DFT results

formula, symmetry, method, ΔE_hull [meV/atom], cohesion energy [eV/atom], density ρ [g/cc], ΔE_f with SOC [eV/atom]
Li2PbSiS4, I-42m, r²SCAN, 0.0, 3.90, 3.84, -1.058